DFT results

With PBEsol, we obtain for NaCuHgSnS4 [I-4] a volume of the conventional unit cell (16 atoms) of 374.8 Å³.

Calculations on the Sr-Eu-Ga compound Sr3Eu2Ga9 [R-3m, #166] with PBE+U yield a unit cell volume (hexagonal axes, Z = 3) of 1015 Å³ and a volume per atom of 24.17 Å³.

Calculations on TaCoAl10 [R-3] with EAM (force field) yield a volume of the unit cell (hexagonal axes) of 585.9 Å³ and a number of formula units Z of 3.

Calculations on SrPd3Ga [P4/nmm] with r2SCAN yield a volume of the conventional unit cell of 197.8 Å³ and a number of formula units Z of 2.